Computed values

We ran optB86b-vdW on the scandium silicide Sc2Si [P-62m] and found that its unit cell volume (Z = 3) is 178.7 Å³. When the magnesium rhodium antimonide Mg4Rh7Sb6 [Im-3m] is calculated with r2SCAN+rVV10, the volume of the unit cell is 608.6 Å³ and the number of atoms in the cell is 34. We ran r2SCAN+U on T′-La-438 and found that its unit-cell volume (Z = 2) is 415.8 Å³. When Ge [P43212] is calculated with DFT-PBEsol, the unit cell volume (12 atoms) is 245.1 Å³. We ran DFT-PBEsol on intermetallic NiCuAl3 [P3m1] and found that its volume of the unit cell is 69.81 Å³ and its number of atoms in the cell is 5. When the sodium bismuth selenide NaBiSe2 [Fd-3m] is calculated with DFT-PBE, the unit cell volume is 1758 Å³ and the number of formula units Z is 16. We ran DFT-PBEsol on the ruthenium germanide Ru2Ge [Immm] and found that its unit cell volume is 84.89 Å³ and its number of formula units Z is 2. We ran DFT-PBEsol on Na2AuNbO4 [P-6m2] and found that its unit-cell volume (Z = 1) is 117.5 Å³. We ran PBE+U on the potassium lithium vanadium fluoride KLiVF6 [F-43m] and found that its unit cell volume is 510.7 Å³ and its number of formula units Z is 4. When PdBaPO6 [P312] is calculated with TM, the volume of the conventional unit cell (Z = 1) is 121.8 Å³ and the volume per atom is 13.53 Å³. We ran DFT-PBEsol on intermetallic Ta3Al5 [Pmmm] and found that its cell volume V (8 atoms) is 128.0 Å³ and its volume per atom is 16.00 Å³. When the zirconium ruthenium silicide Zr2RuSi3 [P6_3/mmc] is calculated with DFT-PBEsol, the unit cell volume is 180.6 Å³ and the number of atoms in the cell is 12. When Si5Ge3 [P-43m] is calculated with SevenNet-0 (machine-learned potential), the volume of the conventional unit cell (8 atoms) is 172.1 Å³. We ran DFT (r2SCAN) on Co2NiGa3 [P-3m1] and found that its conventional cell volume is 142.7 Å³ and its number of atoms in the cell is 12. When half-Heusler LiCdP [F-43m] is calculated with r2SCANh, the volume of the unit cell (Z = 4) is 225.0 Å³. We ran DFT (r2SCAN) on the zirconium vanadium chromium nitride Zr4VCrN6 [C2/m] and found that its conventional cell volume (24 atoms) is 270.6 Å³ and its volume per atom is 11.27 Å³. When NaAgMgSnS4 [I-4] is calculated with DFT-PBEsol, the cell volume V is 389.9 Å³ and the number of formula units Z is 2. We ran PET-OMat-S (machine-learned potential) on rocksalt calcium monotelluride and found that its cell volume V (8 atoms) is 262.1 Å³ and its volume per atom is 32.76 Å³. When SnCdAgCuSe4 [C2] is calculated with r2SCAN-L, the cell volume V (Z = 2) is 425.8 Å³. When 2H delafossite copper aluminum dioxide is calculated with DFT-PBEsol, the unit cell volume is 79.25 Å³ and the number of atoms in the cell is 8. When SrSiCl6 [Fm-3m] is calculated with DFT-PBEsol, the unit cell volume is 1030 Å³ and the number of formula units Z is 4. When the potassium silver magnesium fluoride KAgMg2F6 [P4/mmm] is calculated with DFT (r2SCAN), the volume of the conventional unit cell (Z = 1) is 122.8 Å³ and the volume per atom is 12.28 Å³. When Pt2GeSi [P4/mmm] is calculated with MACE-MPA-0 (machine-learned potential), the unit cell volume is 63.00 Å³ and the number of formula units Z is 1. When Ta2AuNiCu2In2 [P-4m2] is calculated with r2SCAN+rVV10, the unit cell volume (Z = 1) is 125.6 Å³ and the volume per atom is 15.70 Å³. When NbTiMo2 [Imm2] is calculated with DFT (r2SCAN), the unit cell volume (Z = 2) is 130.4 Å³. We ran DFT (r2SCAN) on GaHgSbTe [R3m] and found that its conventional cell volume (hexagonal axes) is 382.9 Å³ and its number of formula units Z is 3. When Hg5MgS3Te3 [P3m1] is calculated with DFT (r2SCAN), the conventional cell volume is 364.3 Å³ and the number of formula units Z is 1. When the zirconium titanium sulfide ZrTi3S8 [R-3m] is calculated with DFT (r2SCAN), the unit cell volume (hexagonal axes) is 746.9 Å³, the number of atoms in the cell is 36 and the volume per atom is 20.75 Å³. When ZrPd2Cu [I4/mmm] is calculated with DFT (r2SCAN), the cell volume (8 atoms) is 124.2 Å³. When YSbV2O8 [I-4m2] is calculated with vdW-DF3-opt2, the unit cell volume (Z = 2) is 324.5 Å³. We ran r2SCAN+U+rVV10 on V3Si2O8 [P2_1/c] and found that its conventional cell volume is 281.3 Å³ and its number of atoms in the cell is 26. We ran DFT (r2SCAN) on MoRuGe [P-6m2] and found that its volume of the unit cell is 43.47 Å³ and its number of atoms in the cell is 3.